formula  symmetry  system  functional  remark  result
rhombohedral InO$_{3}$Sb  R3m  -  r2SCAN meta-GGA  -  n-type DOS effective mass 0.48 m_e; effective conduction band density of states (300 K) 8.5e+18 per cm³; ΔE to next CB 1.70 eV; effective hole mass 2.2 m_e; valence-band density-of-states effective mass 7.3 m_e; 300 K effective density of valence-band states N$_{V}$ 4.9e+20 per cm³
tetragonal ordered Ga$_{0.5}$Al$_{0.5}$N  P4/mmm  under an applied pressure of 3 GPa  r2SCAN meta-GGA  -  (V − V$_{0}$)/V$_{0}$ -1.107 %
monoclinic GeSc$_{2}$Te$_{4}$  C2/m  -  r2SCAN+rVV10  -  computed minimum direct band gap with spin-orbit coupling 0.71 eV
rhombohedral AgCaO$_{12}$P$_{3}$Ti  R3c  -  r2SCAN meta-GGA  -  hole eff. mass (ab plane) 1.2 m_e; hole effective mass along the c axis 1.1 m_e
orthorhombic InS$_{4}$Sc$_{6}$  Cmcm  -  r2SCAN meta-GGA  -  C11 151 GPa; C12 73.3 GPa; C13 53.6 GPa; C22 134 GPa; C23 66.6 GPa; C33 160 GPa
tetragonal GeO$_{6}$TiV  P$\bar{4}$2$_{1}$m  -  Meep, on r2SCAN+U with the gap of HSE06  -  extinction ratio of the wire grid at 193 nm 38.6 dB; transmission of the wire grid at 193 nm 28 %
PdAu2F8  P21/c  at 600 K  r2SCAN meta-GGA  -  median group velocity of heat-carrying phonons along the direction of highest thermal conductivity 1.2 km s⁻¹; median phonon lifetime (heat-carrying modes, κ$_{max}$ direction) 4.5 ps
wurtzite ZnO  P63mc  Ga on Zn's site next to interstitial H  PBE0  -  binding energy for (Ga$_\text{Zn}$–H$_\text{i}$)[+2] from Ga$_\text{Zn}$[+1] + H$_\text{i}$[+1] (positive = bound) -0.53 eV
tetragonal CsNaS  P4/nmm  -  r2SCAN+rVV10  -  dE_g/dP -52.1 meV/GPa; computed dE_g/d ln V 1.29 eV; computed dE_g^dir/d ln V 1.11 eV; incompressibility K 24.7 GPa
triclinic CuGdO$_{8}$W$_{2}$  P$\bar{1}$  -  r2SCAN meta-GGA  -  C44 45.8 GPa; C55 51.9 GPa; C66 53.3 GPa; C14 -1.3 GPa; C15 16.1 GPa; C16 -2.0 GPa
C5H4CoNO3P  P21/c  -  r2SCAN+rVV10  -  C44 17.2 GPa; C55 14.1 GPa; C66 17.2 GPa; C15 -10.4 GPa; C25 -5.4 GPa; C35 -2.7 GPa
monoclinic CuP$_{2}$  P2$_{1}$/c  -  r2SCAN meta-GGA  -  bulk modulus B$_{0}$ 99 GPa
luzonite-type InGa3P4  P-43m  electrons  HSE06 + SOC  -  thermoelectric power at 300 K and a carrier density of 1e+18 cm⁻³ -266 μV K⁻¹; thermoelectric power at 300 K and a carrier density of 1e+19 cm⁻³ -113 μV K⁻¹; thermoelectric power at 300 K and a carrier density of 1e+20 cm⁻³ -107 μV K⁻¹; thermoelectric power at 300 K and a carrier density of 1e+21 cm⁻³ -51 μV K⁻¹
dysprosium iron boride DyFeB4  Pbam  -  r2SCAN meta-GGA  -  maximum atomic-sphere spin moment excluding 4f moments 1.59 μB; average spin splitting within 1 eV below the valence band maximum 0.039 eV; average spin splitting in the lowest 1 eV of unoccupied states 0.040 eV; energy of the lowest competing magnetic order relative to the lowest altermagnetic order 0.2 meV per magnetic atom
triclinic Br$_{10}$PdY$_{6}$  P$\bar{1}$  -  r2SCAN+rVV10  -  d$_{NN}$(Y–Pd) 2.68 Å; d$_{NN}$(Y–Br) 2.81 Å
orthorhombic InRhZr  Pnma  -  r2SCAN meta-GGA  -  zirconium 4d occupation number per atom 2.9; occupied Zr 4d band centre relative to E$_{F}$ -2.38 eV; rhodium 4d occupation number per atom 8.3; occupied Rh 4d band centre relative to E$_{F}$ -2.92 eV; indium 5s occupation number per atom 1.1; occupied In 5s band centre relative to E$_{F}$ -6.44 eV
triclinic C$_{10}$H$_{8}$ClMnN$_{3}$O$_{2}$  P$\bar{1}$  -  r2SCAN+rVV10  -  mean Bader basin volume V$_{Bader}$ of Mn 12.1 Å^3; mean Bader basin volume V$_{Bader}$ of C 9.5 Å^3; mean Bader basin volume V$_{Bader}$ of O 16.9 Å^3; mean Bader basin volume V$_{Bader}$ of N 11.9 Å^3; mean Bader basin volume V$_{Bader}$ of H 6.0 Å^3; mean Bader basin volume V$_{Bader}$ of Cl 34.3 Å^3
orthorhombic PbO(100)/tetragonal Na$_{2}$HgO$_{2}$(001) interface  -  -  r2SCAN+rVV10  -  ideal work of separation (W$_{sep}$) 0.26 J m⁻²; d$_{min}$ (film–substrate) 3.12 Å; interface dipole 0.42 eV
trigonal Mg$_{2}$NiO$_{3}$  P$\bar{3}$m1  V$_\text{O}$[0] defect (next to 3 Mg and 3 Ni), periodic cell with 54 atoms  r2SCAN meta-GGA  -  largest on-site spin moment 1.667 μB
orthorhombic BaBiClO$_{6}$Se$_{2}$  Cmc2$_{1}$  -  r2SCAN shifted to the HSE06 gap  -  static index of refraction (electronic only) 2.00; high-frequency dielectric constant 4.00; 589 nm refractive index 2.05; long-wavelength Δn 0.071; Δn(589 nm) 0.075; V$_{d}$ 30
orthorhombic AgSb$_{5}$  Cmmm  -  r2SCAN+rVV10  -  interband imaginary permittivity ε″ at 3 eV 6.1; interband imaginary permittivity ε″ at 5 eV 2.8
monoclinic BiFMoO$_{4}$  C2/m  -  r2SCAN meta-GGA  -  average frequency weighted by the Bi partial VDOS 99 1/cm; average frequency weighted by the Mo partial VDOS 297 1/cm; average frequency weighted by the O partial VDOS 400 1/cm; average frequency weighted by the F partial VDOS 241 1/cm
Ca3Al3Sn2NbO14  P321  -  WC  -  effective mass of electrons 0.52 m_e
orthorhombic B$_{4}$Mo$_{3}$Nb  Amm2  -  r2SCAN meta-GGA  -  CIE 1976 lightness 78; a* value 0.00; CIE b* 4; C*$_{ab}$ 4
CsKTi2Br8  P-1  -  r2SCAN+U+rVV10  -  magnetization 0.054 T
SrCa2SSe2  Immm  -  DFT-LDA  -  lowest optical phonon frequency at Γ (imaginary shown as negative) 108.6 1/cm
tetragonal Ag$_{2}$S$_{4}$SnZn  I$\bar{4}$2m  -  r2SCAN + SOC  The undoped crystal's own electrons and holes change the coefficient by 10 μV/K or more up to 10¹⁸ per cm³ at 600 K and up to 10¹⁹ at 900 K, and the second set's often at heavier doping and lower temperature too. Those values, of which some even have their sign reversed, hang on the gap, and on giving electrons and holes the same relaxation time. r2SCAN usually makes a gap too narrow. HSE06 gives these bands a gap of 1.34 eV  Seebeck coefficient S$_{a}$ of the undoped material at 600 K -413 μV K⁻¹; Seebeck coefficient S$_{a}$ of the undoped material at 900 K -275 μV K⁻¹; undoped thermopower at 600 K with ∇T along c -322 μV K⁻¹; undoped thermopower at 900 K with ∇T along c -238 μV K⁻¹
monoclinic F$_{10}$Pu$_{3}$Tl  C2/m  -  r2SCAN meta-GGA  -  Pu-site μ$_{spin}$ magnitude (incl. SOC) 4.22 μB; net spin magnetic moment including spin–orbit interaction 14.55 μB per formula unit
La2Rh8As  Amm2  -  r2SCAN meta-GGA  -  average volume per atom 17.8 Å³/atom
monoclinic C$_{8}$H$_{7}$N$_{3}$OS  P2$_{1}$/c  -  r2SCAN+rVV10  -  effective mass of electrons 2.00 m_e
hexagonal AlFeMn(11$\bar{2}$4) surface  P6$_{3}$/mmc  -  r2SCAN meta-GGA  perhaps lowered by a distortion  surface energy 1.91 J m⁻²
tetragonal Au$_{4}$MnTi  P4/mmm  -  r2SCAN meta-GGA  -  resistivity–mean free path product along the worst axis 20.7 ×10⁻¹⁶ Ω m²; current spin polarisation P 72 %